Within PBEsol, Ag2 Br4 In1 Na1 [P2/m] is found to have a shear modulus (Hill average) of 6.90 GPa, a Young's modulus (Hill average) of 19.34 GPa, a Poisson's ratio (Hill average) of 0.402, a longitudinal speed of sound in a polycrystal of 2.820 km/s and a transverse speed of sound in a polycrystal of 1.140 km/s. Within PET-MAD-S 1.6 (machine-learned potential), F3 Li2 Rb1 [I4/mmm] is found to have a shear modulus (Hill average) of 21.29 GPa, a Young's modulus (Hill average) of 56.09 GPa, an elastic constant C11 of 82.10 GPa, an elastic constant C12 of 76.75 GPa, an elastic constant C13 of 14.18 GPa and an elastic constant C33 of 94.52 GPa. Within SevenNet-0+D3(BJ) (machine-learned potential), Al1 Be4 Ir1 [F-43m] is found to have a shear modulus (Hill average) of 80.43 GPa, a Young's modulus (Hill average) of 211.2 GPa, an elastic constant C11 of 283.6 GPa, an elastic constant C12 of 140.6 GPa, an elastic constant C44 of 87.00 GPa and a Poisson's ratio (Hill average) of 0.313. Al12 Cu1 Ru1 [R-3] was studied in MACE-MPA-0 (machine-learned potential), where its shear modulus (Hill average) equals 29.38 GPa, its Young's modulus (Hill average) equals 80.50 GPa, its elastic constant C11 equals 143.9 GPa, its elastic constant C12 equals 86.65 GPa, its elastic constant C13 equals 85.43 GPa and its elastic constant C33 equals 127.8 GPa. F1 Li1 Se1 Sr1 [P4/nmm] was studied in PET-MAD-S 1.6 (machine-learned potential), where its shear modulus (Hill average) equals 26.28 GPa, its Young's modulus (Hill average) equals 66.09 GPa, its elastic constant C11 equals 101.3 GPa, its elastic constant C12 equals 16.79 GPa, its elastic constant C13 equals 33.58 GPa and its elastic constant C33 equals 51.10 GPa. Within SevenNet-0 (machine-learned potential), Ga1 Hf4 Ni1 [P4/mcc] is found to have a shear modulus (Hill average) of 26.42 GPa, a Young's modulus (Hill average) of 73.78 GPa, an elastic constant C11 of 145.8 GPa, an elastic constant C12 of 113.5 GPa, an elastic constant C13 of 95.72 GPa and an elastic constant C33 of 165.4 GPa. Within PET-OMAD-S (machine-learned potential), Cd1 Hg4 S2 Se3 [R3m] is found to have a shear modulus (Hill average) of 14.36 GPa, a Young's modulus (Hill average) of 39.51 GPa, an elastic constant C11 of 77.71 GPa, an elastic constant C12 of 42.51 GPa, an elastic constant C13 of 37.92 GPa and an elastic constant C33 of 84.26 GPa. In2Al3As4Sb [R3m] was studied in PBEsol, where its shear modulus (Hill average) equals 31.18 GPa, its Young's modulus (Hill average) equals 79.87 GPa, its elastic constant C11 equals 107.9 GPa, its elastic constant C12 equals 39.36 GPa and its elastic constant C13 equals 33.62 GPa. Within MACE-MPA-0 (machine-learned potential), Ag1 Al1 Co1 Cu1 [Pmmm] is found to have a shear modulus (Hill average) of 52.65 GPa, a Young's modulus (Hill average) of 139.6 GPa, a Poisson's ratio (Hill average) of 0.326, a longitudinal speed of sound in a polycrystal of 5.085 km/s, a transverse speed of sound in a polycrystal of 2.583 km/s and an elastic Debye temperature of 361.6 K. Pb1 Se2 Te2 Zn3 [Pm] was studied in PET-OMat-S (machine-learned potential), where its shear modulus (Hill average) equals 9.54 GPa, its Young's modulus (Hill average) equals 25.96 GPa, its Poisson's ratio (Hill average) equals 0.360, its longitudinal speed of sound in a polycrystal equals 2.763 km/s, its transverse speed of sound in a polycrystal equals 1.291 km/s and its elastic Debye temperature equals 139.9 K. Os1 Ti3 [Immm] was studied in PET-OMat-S (machine-learned potential), where its shear modulus (Hill average) equals 74.09 GPa, its Young's modulus (Hill average) equals 190.8 GPa, its Poisson's ratio (Hill average) equals 0.287, its longitudinal speed of sound in a polycrystal equals 5.341 km/s, its transverse speed of sound in a polycrystal equals 2.917 km/s and its elastic Debye temperature equals 385.0 K. MgIr2O6 [P-421m] was studied in MACE-MPA-0 (machine-learned potential), where its shear modulus (Hill average) equals 61.26 GPa, its Young's modulus (Hill average) equals 165.0 GPa, its energy relative to the P42/mnm order equals 37.41 meV/atom and its Poisson's ratio (Hill average) equals 0.346. Rb2NbSeBr5 [I4mm] was studied in PBEsol, where its shear modulus (Hill average) equals 6.57 GPa, its Young's modulus (Hill average) equals 16.98 GPa, its elastic constant C11 equals 26.31 GPa, its elastic constant C12 equals 5.66 GPa, its elastic constant C13 equals 10.07 GPa and its elastic constant C33 equals 18.27 GPa. Ta3NbRu4 [P4/mmm] was studied in MACE-MPA-0 (machine-learned potential), where its shear modulus (Hill average) equals 65.64 GPa, its Young's modulus (Hill average) equals 178.2 GPa, its elastic constant C11 equals 336.1 GPa, its elastic constant C12 equals 140.1 GPa, its elastic constant C13 equals 141.4 GPa and its elastic constant C33 equals 352.3 GPa.